First-principles data

1. O₅Se₂Zn in C2/c: r²SCAN stiffness matrix element C11 131 GPa, stiffness matrix element C12 43.5 GPa, stiffness matrix element C13 23.7 GPa, stiffness matrix element C22 130 GPa, stiffness matrix element C23 37.8 GPa, stiffness matrix element C33 51.9 GPa
2. C₂Ca₂Mn₂N in C2/m: r²SCAN stiffness matrix element C11 232 GPa, stiffness matrix element C12 36.9 GPa, stiffness matrix element C13 67.6 GPa, stiffness matrix element C22 206 GPa, stiffness matrix element C23 61.4 GPa, stiffness matrix element C33 186 GPa
3. GaPSe₄ in P2₁/c: r2SCAN+rVV10 stiffness matrix element C11 21.6 GPa, stiffness matrix element C12 11.0 GPa, stiffness matrix element C13 20.1 GPa, stiffness matrix element C22 22.5 GPa, stiffness matrix element C23 15.9 GPa, stiffness matrix element C33 25.9 GPa
4. CrGeTa in P-62m: r²SCAN stiffness matrix element C11 248 GPa, stiffness matrix element C12 56.0 GPa, stiffness matrix element C13 139 GPa, stiffness matrix element C33 282 GPa, stiffness matrix element C44 118 GPa
5. PtCu4Si in C2/m: r²SCAN stiffness matrix element C46 14.4 GPa
6. Al₃Mg₂Pd₂ in C2/m: r²SCAN stiffness matrix element C46 2.8 GPa
7. SrMg3Ga in P21/m: r²SCAN stiffness matrix element C46 -1.2 GPa
8. Nb2SnB in P63/mmc: r²SCAN stiffness matrix element C11 235 GPa, stiffness matrix element C12 103 GPa, stiffness matrix element C13 128 GPa, stiffness matrix element C33 265 GPa, stiffness matrix element C44 121 GPa
9. Ag₂F₇Zn₂ in P-1: r²SCAN stiffness matrix element C44 23.2 GPa, stiffness matrix element C55 17.5 GPa, stiffness matrix element C66 20.5 GPa, stiffness matrix element C14 4.3 GPa, stiffness matrix element C15 7.2 GPa, stiffness matrix element C16 -17.3 GPa
10. CRu₂Y₂Zn₂ in C2/m: r²SCAN stiffness matrix element C11 220 GPa, stiffness matrix element C12 103 GPa, stiffness matrix element C13 64.0 GPa, stiffness matrix element C22 161 GPa, stiffness matrix element C23 96.6 GPa, stiffness matrix element C33 157 GPa
11. Al₈CoZr₂ in P4/mmm: r²SCAN stiffness matrix element C11 233 GPa, stiffness matrix element C12 55.2 GPa, stiffness matrix element C13 59.4 GPa, stiffness matrix element C33 241 GPa, stiffness matrix element C44 78.6 GPa, stiffness matrix element C66 78.5 GPa
12. Dy2VO5 in P21/c: r2SCAN+U stiffness matrix element C44 59.8 GPa, stiffness matrix element C55 29.3 GPa, stiffness matrix element C66 76.1 GPa, stiffness matrix element C15 29.0 GPa, stiffness matrix element C25 6.4 GPa, stiffness matrix element C35 -4.1 GPa
13. MgMnO₂ in P2₁/m: r2SCAN+U stiffness matrix element C44 94.8 GPa, stiffness matrix element C55 87.8 GPa, stiffness matrix element C66 87.0 GPa, stiffness matrix element C15 -2.2 GPa, stiffness matrix element C25 13.2 GPa, stiffness matrix element C35 -21.5 GPa
14. C₄H₆CdN₈S₂ in P2₁/c: r2SCAN+rVV10 stiffness matrix element C46 2.4 GPa
15. MgGeO3 in P21/m: r2SCAN+rVV10 stiffness matrix element C44 5.2 GPa, stiffness matrix element C55 26.2 GPa, stiffness matrix element C66 68.3 GPa, stiffness matrix element C15 14.0 GPa, stiffness matrix element C25 13.6 GPa, stiffness matrix element C35 -11.5 GPa
16. Ba₃Si₂Zn in P2₁/c: r²SCAN stiffness matrix element C11 31.6 GPa, stiffness matrix element C12 25.2 GPa, stiffness matrix element C13 17.1 GPa, stiffness matrix element C22 38.2 GPa, stiffness matrix element C23 18.5 GPa, stiffness matrix element C33 45.4 GPa
17. MgNi₂Sc₃ in P4/mmm: r²SCAN stiffness matrix element C11 145 GPa, stiffness matrix element C12 47.4 GPa, stiffness matrix element C13 55.0 GPa, stiffness matrix element C33 89.2 GPa, stiffness matrix element C44 50.3 GPa, stiffness matrix element C66 33.9 GPa
18. Sr2B5O9(OH)·H2O in P1: r²SCAN stiffness matrix element C24 0.5 GPa, stiffness matrix element C25 2.2 GPa, stiffness matrix element C26 5.1 GPa, stiffness matrix element C34 17.6 GPa, stiffness matrix element C35 9.0 GPa, stiffness matrix element C36 6.9 GPa
19. CuS₄TiZr in Imma: r²SCAN stiffness matrix element C44 34.9 GPa, stiffness matrix element C55 43.9 GPa, stiffness matrix element C66 33.0 GPa
20. GdNbO4 in I41/a: r²SCAN (remark: elastically unstable) stiffness matrix element C16 51.1 GPa
21. C₂₈H₄₀O₂ in P-1: r2SCAN+rVV10 stiffness matrix element C24 -0.9 GPa, stiffness matrix element C25 0.7 GPa, stiffness matrix element C26 8.7 GPa, stiffness matrix element C34 -0.7 GPa, stiffness matrix element C35 -3.5 GPa, stiffness matrix element C36 -2.0 GPa
22. BaGa₂Se₄ in I422: r2SCAN+rVV10 and r2SCAN stiffness matrix element C11 51.9 GPa, stiffness matrix element C12 19.8 GPa, stiffness matrix element C13 18.8 GPa, stiffness matrix element C33 87.1 GPa, stiffness matrix element C44 20.5 GPa, stiffness matrix element C66 15.4 GPa
23. Li5AlO4 in Pbca: r²SCAN stiffness matrix element C44 64.2 GPa, stiffness matrix element C55 66.6 GPa, stiffness matrix element C66 69.3 GPa
24. Nd(HCO2)3 in R3m: r²SCAN stiffness matrix element C11 136 GPa, stiffness matrix element C12 70.2 GPa, stiffness matrix element C13 53.5 GPa, stiffness matrix element C33 129 GPa, stiffness matrix element C44 32.6 GPa, stiffness matrix element C14 -9.5 GPa